Computed values

[r2SCAN+rVV10, for the best-conducting or the mean polarisation] monoclinic HgGeSe [P2_1/m] (remark: above a zero of ε1 at 0.60 eV that is too damped to count): energy of the lowest plasmon for the best-conducting or the mean polarisation = 14.84 eV
[r2SCAN with HSE06 band edges] thoreaulite (SnTa2O6), Sn(Ta) (remark: further charges may be stable): unpaired electrons (charge 0) = 1, unpaired electrons (charge -1) = 0.00
[r²SCAN] monoclinic intermetallic MgAg2Zn2Ga2 [C2/m]: reflectance (450 nm) = 74 %, reflectance (550 nm) = 74 %, reflectance (633 nm) = 77 %, reflectance (650 nm) = 78 %
[r2SCAN+U] triclinic calcium cobalt aluminum oxide (Ca2CoAlO5) [P1]: gap slope with pressure = 21.9 meV/GPa, theoretical gap slope with log volume = -3.04 eV, theoretical least direct gap slope with log volume = -2.44 eV, log moment slope with log volume = 0.09, hydrostatic bulk modulus = 139 GPa
[r2SCAN+rVV10] a-Ge0.37Te0.32Si0.31 (remark: a learned potential made the glass): density = 4.682 g/cm³, Young's modulus = 49.579 GPa, mean coordination = 3.373, mean bond length = 2.517 Å, formation energy = 0.109 eV/atom
[r²SCAN] RhIrZn6 [Pmm2]: energy of formation = -0.31 eV per atom
[GGA-PBEsol] trigonal TaMo3C2N2 [P3m1]: energy of formation = -0.44 eV per atom
[r2SCAN+U] 2H delafossite CuCrO2, 300 K: median free path (heat carriers) = 170 nm, median speed (heat carriers) = 3.8 km/s, median lifetime (heat carriers) = 33 ps
[r²SCAN] Li2PbMg3O6 [C2/m]: electron density of states mass = 0.42 m_e, effective density of conduction states at 300 K = 6.8e+18 per cm³, distance to the next conduction band = 4.96 eV, hole mass = 2.4 m_e, hole density of states mass = 5.1 m_e, effective density of valence states at 300 K = 2.9e+20 per cm³
[r²SCAN] HfSiSe [P4/nmm] (remark: metallic, and in good metals electrons carry most of the heat): electronic thermal conductivity by Wiedemann Franz at 300 K = 50 W/(m K), bulk over shear modulus = 1.13, longitudinal sound speed = 3.65 km/s, transverse sound speed = 2.33 km/s, mean sound speed = 2.56 km/s, Debye temperature = 284 K, minimum lattice thermal conductivity = 0.64 W/(m K)
[r2SCAN+rVV10 with HSE06 band edges] orthorhombic BaPdS2 (010)/monoclinic ScAl3N4 (010) [wurtzite (11-20)] interface: valence offset (film less substrate) = 0.91 eV, conduction offset (film less substrate) = -2.93 eV
[r²SCAN] tetragonal intermetallic Pm3Zn2 [P4/mmm]: volume = 26.3 Å³ per atom
[SevenNet-0 (machine-learned potential)] cubic intermetallic TiCu2Zn [F-43m] (remark: without LO-TO splitting): top optical phonon = 218 cm⁻¹
[r²SCAN] SrPd2P2 [P4/mmm]: energy of formation = -0.89 eV per atom
[MACE-MPA-0 (machine-learned potential)] monoclinic Mg2Si2PSb3 [C2]: bulk modulus = 51 GPa
[r²SCAN] hexagonal intermetallic Ti2Cu2InGa [P-6m2], in the unit cell of Ti2Pd2InGa: theoretical band gap = 0.00 eV
[r²SCAN] amorphous silicon-nitrogen-oxygen (36.4 at.% Si, 18.2 at.% N and 45.5 at.% O), Cl(i), site-averaged (remark: the same calculation in HSE06 failed its lab check in oxides; a learned potential made the glass): transition level above valence band (+1/0) = 0.14 eV, transition level above valence band (0/-1) = 0.88 eV
[r²SCAN] monoclinic Rh4GeSi3 [Pm] (remark: metallic, and in good metals electrons carry most of the heat): bulk over shear modulus = 2.13, longitudinal sound speed = 6.22 km/s, transverse sound speed = 3.34 km/s, mean sound speed = 3.73 km/s, Debye temperature = 461 K, minimum lattice thermal conductivity = 1.2 W/(m K)
[vdW-DF] trigonal In3GaN2As2 [P3m1]: energy of formation = -0.01 eV per atom
[r²SCAN] monoclinic intermetallic Y16Ru5In14 [P2/m], 99Ru Mössbauer spectroscopy: mean isomer shift against Ru metal = -0.12 mm/s
[r2SCAN+U] Cs2TlPuBr6 [Pmmn]: energy above hull = 29 meV/atom, density = 4.44 g/cm³
[r2SCAN+rVV10] monoclinic C18H17BrN2O2 [P2_1]: field gradient Vzz (Br) = 72.3 ×10²¹ V/m², field gradient's asymmetry (Br) = 0.05, quadrupole coupling size (Br) = 540 MHz, highest NQR line (Br) = 270 MHz
[r2SCAN+rVV10] C2H8B2F6LiNO [Cmcm]: mean on site force constant (F) = 227 N/m
[r²SCAN] monoclinic rubidium cerium oxide (Rb2CeO3) [C2/m], 300 K: frequency below which heat is carried (50%) = 72 cm-1, frequency below which heat is carried (90%) = 277 cm-1
[r²SCAN] tetragonal magnesium gold germanide (Mg3Au2Ge) [P4/mmm]: field gradient Vzz (Ge) = -2.12 ×10²¹ V/m², field gradient's asymmetry (Ge) = 0.00, quadrupole coupling size (Ge) = 10.1 MHz, highest NQR line (Ge) = 1.68 MHz
[r²SCAN] hexagonal calcium zinc silicide (CaZnSi) [P6_3/mmc], (0001) face, a half-occupied layer of Ca termination above ZnSi: tensile surface stress averaged over directions = -0.5 N/m
[r²SCAN] triclinic lead copper fluoride (PbCuF6) [P-1]: elastic constant (C44) = 30.6 GPa, elastic constant (C55) = 40.7 GPa, elastic constant (C66) = 23.9 GPa, elastic constant (C14) = 15.4 GPa, elastic constant (C15) = 5.8 GPa, elastic constant (C16) = 4.9 GPa
[optPBE-vdW] tetragonal gadolinium manganese silicide (GdMn2Si2) [I4/mmm], (001) biaxial strain, ε = -0.8%: net moment = 2.08 μB per atom [measured: unstrained GdMn2Si2 (ThCr2Si2 type, I4/mmm): saturation moment per atom = 0.874 μB (powder, 4.2 K, at 20 kOe, Faraday method)]
[r²SCAN] BaRh2GeP [I4mm]: states at the Fermi level = 0.39 per eV per atom
[r²SCAN] HfTiTa2B4 [Pmm2]: colour CIELAB (L*) = 73, colour CIELAB (a*) = 3, colour CIELAB (b*) = 2, colour CIELAB (C*) = 4
[r2SCAN+rVV10] hexagonal titanium silicide (Ti2Si) [P6_3/mmc]: theoretical band gap = 0.00 eV
[HSE] CaCu2In [P4/mmm]: energy of formation = -0.03 eV per atom